[r2SCAN+rVV10] hexagonal Cu2Ba2SbP in No. 187: field gradient Vzz (Ba) = -5.77 ×10²¹ V/m², field gradient's asymmetry (Ba) = 0.00, quadrupole coupling size (Ba) = 32.9 MHz, highest NQR line (Ba) = 16.5 MHz, field gradient Vzz (Sb) = -4.01 ×10²¹ V/m², field gradient's asymmetry (Sb) = 0.00
[r2SCAN] orthorhombic ZnNa2F5 in No. 71: interband ε2 (0.5 eV) = 0.37, interband ε2 (0.75 eV) = 0.28, interband ε2 (1 eV) = 3.3, interband ε2 (1.25 eV) = 3.0, interband ε2 (1.5 eV) = 1.2, interband ε2 (2 eV) = 0.88